Simulation summary

r2SCAN meta-GGA predicts that the ScPtIn (10-11) surface (P-62m) has a surface energy γ of 1.30 J/m².
r2SCAN meta-GGA gives the HfW2O8 (0001) surface (P-3m1) a surface energy γ of 0.17 J/m².
r²SCAN+rVV10 predicts that the (011) surface of Pd2Te (Pnma) (remark: perhaps lowered by a distortion) has a surface energy γ of 0.70 J/m².
r2SCAN meta-GGA predicts that the BaAg7Al (010) surface (Imm2) has a surface energy γ of 0.70 J/m².